PKU-5 (Al4B6O15), interstitial H by hybrid DFT (HSE06) -> (−/+) charge transition level above the VBM 3.96 eV, (−/+) charge transition level below the CBM 3.81 eV
Sr6Al7O16F (I-42d), F on O's site, site 16e at 0.07 0.19 0.31 by hybrid DFT (HSE06) -> (−/+) charge transition level above the VBM 4.89 eV, (−/+) charge transition level below the CBM 0.37 eV
hexagonal La2O3 (P-3m1), Ge on La's site next to Zr on La's site by DFT (r2SCAN) (remark: the host may rearrange around Ge_La–Zr_La(+3)) -> (2+/3+) charge transition level above the VBM -0.24 eV
beta-Si3N4 (P63/m), B on Si's site next to Hf on Si's site by DFT (r2SCAN) (remark: some electrons of B_Si–Hf_Si(-2) may be the host's own) -> (2−/−) charge transition level above the VBM 4.51 eV
orthorhombic K₃NbSe₄ (#62), substitutional fluorine on the selenium site, Wyckoff 8d, x = 0.17, y = 0.57, z = 0.95 by r²SCAN+rVV10 with HSE06 band edges (remark: further charges may be stable) -> (0/+) charge transition level above the VBM 1.61 eV, (0/+) charge transition level below the CBM 1.04 eV
orthorhombic HgPbP₁₄ (#62), substitutional sulfur on the phosphorus site, Wyckoff 8d, x = 0.14, y = 0.05, z = 0.14 by DD-RSH-CAM -> (−/+) charge transition level above the VBM 1.63 eV, (−/+) charge transition level below the CBM 0.48 eV
Dy2O3 (Ia-3), O vacancy by DD-RSH-CAM (remark: 4f levels left out) -> (+/2+) charge transition level above the VBM 4.14 eV, (+/2+) charge transition level below the CBM 2.77 eV, (0/+) charge transition level above the VBM 5.25 eV, (0/+) charge transition level below the CBM 1.66 eV, (−/0) charge transition level above the VBM 6.38 eV, (−/0) charge transition level below the CBM 0.53 eV
InAlO3 (P63/mmc), interstitial H by r²SCAN with HSE06 band edges -> (−/+) charge transition level above the VBM 3.71 eV, (−/+) charge transition level below the CBM 0.34 eV
2H-WSe₂, niobium-vacancy pair (Nb_{W}–V_{W}) by DFT (r2SCAN) -> (−/0) charge transition level above the VBM 0.18 eV, (2−/−) charge transition level above the VBM 0.68 eV, (3−/2−) charge transition level above the VBM 1.08 eV
BaHf2O5 (C2/m), Al on Hf's site, site 4i at 0.29 0 0.13 by r²SCAN with HSE06 band edges -> (−/0) charge transition level above the VBM 0.95 eV, (−/0) charge transition level below the CBM 4.17 eV
monoclinic AlTaO₄ (#12), substitutional nitrogen on the oxygen site, crystallographic site 4i, (x, y, z) = (0.36, 0, 0.3) by hybrid DFT (HSE06) -> (−/0) charge transition level above the VBM 2.37 eV, (−/0) charge transition level below the CBM 3.37 eV
orthorhombic perovskite YScO₃, interstitial oxygen by r²SCAN with HSE06 band edges -> (0/+) charge transition level above the VBM 0.70 eV, (0/+) charge transition level below the CBM 5.63 eV, (2−/0) charge transition level above the VBM 2.41 eV, (2−/0) charge transition level below the CBM 3.92 eV
Ba2Si5N8 (Pmn21), K on Ba's site, site 2a at 0 0.14 0.37 by hybrid DFT (HSE06) (remark: further charges may be stable) -> (−/0) charge transition level above the VBM 0.61 eV, (−/0) charge transition level below the CBM 3.52 eV
Cu2MoO4 (Fddd), Nb on Mo's site by DD-RSH-CAM (remark: further charges may be stable) -> (−/0) charge transition level above the VBM 2.24 eV, (−/0) charge transition level below the CBM 1.30 eV
tetragonal Zn₅SeS₄ (#119), selenium monovacancy by DD-RSH-CAM -> (0/2+) charge transition level above the VBM 1.83 eV, (0/2+) charge transition level below the CBM 1.88 eV, (−/0) charge transition level above the VBM 2.97 eV, (−/0) charge transition level below the CBM 0.74 eV, (2−/−) charge transition level above the VBM 3.33 eV, (2−/−) charge transition level below the CBM 0.38 eV
non-crystalline Al₀.₂₈₅₇Mg₀.₁₄₂₉O₀.₅₇₁₄, silver interstitial, arithmetic mean over sites by hybrid DFT (HSE06) (remark: this method failed its lab check; a learned potential made the glass) -> (−/+) charge transition level above the VBM 4.09 eV, (−/+) charge transition level below the CBM 1.08 eV
cubic Sr₆ZrO₈ (#225), substitutional fluorine on the oxygen site, on the 24e position, fractional coordinates 0.21, 0, 0 by r²SCAN with HSE06 band edges (remark: further charges may be stable) -> (0/+) charge transition level above the VBM 4.91 eV, (0/+) charge transition level below the CBM 0.39 eV
triclinic In₃AsSe₆ (#2), substitutional magnesium on the indium site, crystallographic site 2i, (x, y, z) = (0.35, 0.64, 0.64) by r²SCAN+rVV10 with HSE06 band edges -> (−/0) charge transition level above the VBM 0.03 eV, (−/0) charge transition level below the CBM 1.38 eV
Bi6WO12 (R-3), interstitial O by hybrid DFT (HSE06) (remark: further charges may be stable) -> (0/2+) charge transition level above the VBM 0.52 eV, (0/2+) charge transition level below the CBM 2.81 eV, (−/0) charge transition level above the VBM 1.02 eV, (−/0) charge transition level below the CBM 2.30 eV, (2−/−) charge transition level above the VBM 1.77 eV, (2−/−) charge transition level below the CBM 1.56 eV
orthorhombic Th₂S₅ (#60), substitutional bromine on the sulfur site, crystallographic site 4c, frac. coords. [0, 0.75, 0.25] by r²SCAN with HSE06 band edges -> (−/+) charge transition level above the VBM 2.19 eV, (−/+) charge transition level below the CBM 0.55 eV
HfO2 (Pca21), La on Hf's site next to Mg on Hf's site by DFT (r2SCAN) (remark: the host may rearrange around La_Hf–Mg_Hf(+2); the host may rearrange around La_Hf–Mg_Hf(+1)) -> (+/2+) charge transition level above the VBM -0.25 eV
alpha-TiNI (#59), iodine monovacancy by r²SCAN+rVV10 with HSE06 band edges -> (0/+) charge transition level above the VBM 0.54 eV, (0/+) charge transition level below the CBM 0.01 eV
α′-Ga₂S₃ (#9), substitutional magnesium on the gallium site, position 4a, x/a = 0, y/b = 0.07, z/c = 0 by DD-RSH-CAM (remark: further charges may be stable) -> (−/0) charge transition level above the VBM 0.96 eV, (−/0) charge transition level below the CBM 2.56 eV
trigonal Sr₂CaO₃ (#164), substitutional lanthanum on the strontium site by hybrid DFT (HSE06) -> (0/+) charge transition level above the VBM 4.84 eV, (0/+) charge transition level below the CBM 0.03 eV